Simulation summary

Q: What does r2SCAN give for Ga4Ge2RhSr (P4/mmm, #123)?
A: The number of 4d electrons per rhodium atom in filled states is 8.4, the DOS-weighted average of E − EF over occupied Rh 4d states is -2.89 eV, the number of 4s electrons per gallium atom in filled states is 1.1, the DOS-weighted average of E − EF over occupied Ga 4s states is -6.59 eV, the number of 4p electrons per gallium atom in filled states is 2.0 and the DOS-weighted average of E − EF over occupied Ga 4p states is -4.03 eV.

Q: What does r2SCAN give for Ce3NiS7Si (P63, #173)?
A: The number of 5d electrons per cerium atom in filled states is 1.8, the number of 4f electrons per cerium atom in filled states is 1.2, the DOS-weighted average of E − EF over occupied Ce 4f states is -0.54 eV, the number of 3d electrons per nickel atom in filled states is 8.8, the DOS-weighted average of E − EF over occupied Ni 3d states is -1.57 eV and the number of 3p electrons per silicon atom in filled states is 2.1.

Q: What does r2SCAN give for MgMn6Sn6 (P6/mmm, #191)?
A: The number of 3d electrons per manganese atom in filled states is 5.7, the DOS-weighted average of E − EF over occupied Mn 3d states is -2.88 eV, the number of 5s electrons per tin atom in filled states is 1.6, the DOS-weighted average of E − EF over occupied Sn 5s states is -7.73 eV, the number of 5p electrons per tin atom in filled states is 3.1 and the DOS-weighted average of E − EF over occupied Sn 5p states is -3.35 eV.

Q: What does r2SCAN give for YCoZn11 (C2/m)?
A: The number of 4d electrons per yttrium atom in filled states is 3.0, the DOS-weighted average of E − EF over occupied Y 4d states is -2.23 eV, the number of 3d electrons per cobalt atom in filled states is 8.1, the DOS-weighted average of E − EF over occupied Co 3d states is -1.95 eV, the number of 3d electrons per zinc atom in filled states is 10 and the DOS-weighted average of E − EF over occupied Zn 3d states is -7.72 eV.

Q: What does r2SCAN+U+rVV10 give for Cl5CuKMn (C2/c, #15)?
A: The number of 3p electrons per chlorine atom in filled states is 5.6 and the band center ε_3p − E_VBM of occupied Cl states is -2.77 eV.

Q: What does r2SCAN give for O5S2Tb2Ti2 (I4/mmm, #139)?
A: The number of 3p electrons per sulfur atom in filled states is 4.7 and the band center ε_3p − E_VBM of occupied S states is -1.77 eV.

Task: estimate the r2SCAN result for Ga2NbPt2Ta (Pm, #6).
Answer: number of 5d electrons per tantalum atom in filled states 3.8, band center ε_5d − E_VBM of occupied Ta states -2.41 eV, number of 4d electrons per niobium atom in filled states 4.1, band center ε_4d − E_VBM of occupied Nb states -2.27 eV, number of 5d electrons per platinum atom in filled states 8.7 and band center ε_5d − E_VBM of occupied Pt states -4.34 eV

Q: What does r2SCAN+rVV10 give for ulexite (NaCaB5O6(OH)6·5H2O)?
A: The number of 1s electrons per hydrogen atom in filled states is 0.4, the band center ε_1s − E_VBM of occupied H states is -6.41 eV, the number of 2p electrons per boron atom in filled states is 1.1, the band center ε_2p − E_VBM of occupied B states is -5.04 eV, the number of 2p electrons per oxygen atom in filled states is 5.0 and the band center ε_2p − E_VBM of occupied O states is -3.11 eV.

Q: What does r2SCAN+rVV10 give for AgScSe4Sn (Imma, #74)?
A: The number of 4d electrons per silver atom in filled states is 9.8, the DOS-weighted average of E − EF over occupied Ag 4d states is -3.37 eV, the number of 3d electrons per scandium atom in filled states is 1.5, the number of 5s electrons per tin atom in filled states is 1.3, the DOS-weighted average of E − EF over occupied Sn 5s states is -7.88 eV and the number of 5p electrons per tin atom in filled states is 2.0.

Task: estimate the r2SCAN+rVV10 result for Se4Sn3Sr (Pm, #6).
Answer: number of 5s electrons per tin atom in filled states 1.8, band center ε_5s − E_VBM of occupied Sn states -6.15 eV, number of 5p electrons per tin atom in filled states 1.9, number of 4p electrons per selenium atom in filled states 4.7 and band center ε_4p − E_VBM of occupied Se states -2.89 eV

Task: estimate the r2SCAN result for Ce6Mg23Sb (Fm-3m, #225).
Answer: number of 5p electrons per antimony atom in filled states 3.7 and DOS-weighted average of E − EF over occupied Sb 5p states -2.37 eV

Q: What does r2SCAN+U+rVV10 give for Cl6InMnNa (P42nm, #102)?
A: The number of 3d electrons per manganese atom in filled states is 5.2, the band center ε_3d − E_VBM of occupied Mn states is -2.54 eV, the number of 5s electrons per indium atom in filled states is 0.8, the band center ε_5s − E_VBM of occupied In states is -6.62 eV, the number of 5p electrons per indium atom in filled states is 1.4 and the number of 3p electrons per chlorine atom in filled states is 5.6.

Q: What does r2SCAN give for BaIn4Sr2 (Immm, #71)?
A: The number of 5p electrons per barium atom in filled states is 6.0, the DOS-weighted average of E − EF over occupied Ba 5p states is -13.82 eV, the number of 5s electrons per indium atom in filled states is 1.4, the DOS-weighted average of E − EF over occupied In 5s states is -5.37 eV, the number of 5p electrons per indium atom in filled states is 2.6 and the DOS-weighted average of E − EF over occupied In 5p states is -1.64 eV.

Q: What does r2SCAN give for Ba2IO4P (P21/c, #14)?
A: The number of 5p electrons per iodine atom in filled states is 5.7 and the band center ε_5p − E_VBM of occupied I states is -0.59 eV.

Task: estimate the r2SCAN result for LaScNi4 (F-43m).
Answer: number of 3d electrons per nickel atom in filled states 8.8 and DOS-weighted average of E − EF over occupied Ni 3d states -1.95 eV

Task: estimate the r2SCAN result for CuInMo2O8 (C2/c, #15).
Answer: number of 3d electrons per copper atom in filled states 9.5, band center ε_3d − E_VBM of occupied Cu states -1.07 eV, number of 5s electrons per indium atom in filled states 0.5, band center ε_5s − E_VBM of occupied In states -7.37 eV, number of 5p electrons per indium atom in filled states 0.7 and band center ε_5p − E_VBM of occupied In states -6.01 eV

Task: estimate the r2SCAN result for K2NpO6Pa (Fm-3m, #225).
Answer: number of 6d electrons per neptunium atom in filled states 1.5, band center ε_6d − E_VBM of occupied Np states -4.54 eV, number of 5f electrons per neptunium atom in filled states 3.6, band center ε_5f − E_VBM of occupied Np states -1.98 eV, number of 2p electrons per oxygen atom in filled states 4.7 and band center ε_2p − E_VBM of occupied O states -3.60 eV

Task: estimate the r2SCAN result for BrCdO4Re (C2/m, #12).
Answer: number of 4d electrons per cadmium atom in filled states 10, band center ε_4d − E_VBM of occupied Cd states -7.02 eV, number of 5d electrons per rhenium atom in filled states 3.8, band center ε_5d − E_VBM of occupied Re states -5.69 eV, number of 2p electrons per oxygen atom in filled states 4.8 and band center ε_2p − E_VBM of occupied O states -3.61 eV

Q: What does r2SCAN give for FeHf8Zn2 (C2/m, #12)?
A: The number of 5d electrons per hafnium atom in filled states is 3.2, the DOS-weighted average of E − EF over occupied Hf 5d states is -1.69 eV, the number of 3d electrons per iron atom in filled states is 6.9, the DOS-weighted average of E − EF over occupied Fe 3d states is -1.63 eV, the number of 3d electrons per zinc atom in filled states is 9.9 and the DOS-weighted average of E − EF over occupied Zn 3d states is -7.35 eV.

Task: estimate the r2SCAN+rVV10 result for AsBr8Tl5 (F-43m, #216).
Answer: number of 6s electrons per thallium atom in filled states 1.9, band center ε_6s − E_VBM of occupied Tl states -3.81 eV, number of 6p electrons per thallium atom in filled states 0.8, number of 4s electrons per arsenic atom in filled states 2.0, band center ε_4s − E_VBM of occupied As states -10.33 eV and number of 4p electrons per arsenic atom in filled states 2.4

Task: estimate the r2SCAN result for Ag2LaPd5 (I4/mmm, #139).
Answer: number of 4d electrons per silver atom in filled states 9.8 and DOS-weighted average of E − EF over occupied Ag 4d states -4.30 eV

Task: estimate the r2SCAN+rVV10 result for CsCuFI (P3m1, #156).
Answer: number of 5p electrons per cesium atom in filled states 6.0, band center ε_5p − E_VBM of occupied Cs states -8.24 eV, number of 3d electrons per copper atom in filled states 9.9, band center ε_3d − E_VBM of occupied Cu states -1.04 eV, number of 5p electrons per iodine atom in filled states 5.5 and band center ε_5p − E_VBM of occupied I states -3.56 eV

Task: estimate the r2SCAN result for La2Ni6ZnGe (C2/m).
Answer: number of 3d electrons per zinc atom in filled states 9.9, DOS-weighted average of E − EF over occupied Zn 3d states -7.44 eV, number of 4s electrons per germanium atom in filled states 1.4, DOS-weighted average of E − EF over occupied Ge 4s states -9.51 eV, number of 4p electrons per germanium atom in filled states 3.2 and DOS-weighted average of E − EF over occupied Ge 4p states -3.63 eV

Task: estimate the r2SCAN+rVV10 result for Cr2Se6Tl3U (C2/m, #12).
Answer: number of 6s electrons per thallium atom in filled states 1.8, DOS-weighted average of E − EF over occupied Tl 6s states -5.62 eV, number of 6p electrons per thallium atom in filled states 1.0, number of 3d electrons per chromium atom in filled states 4.7, DOS-weighted average of E − EF over occupied Cr 3d states -2.62 eV and number of 6d electrons per uranium atom in filled states 2.3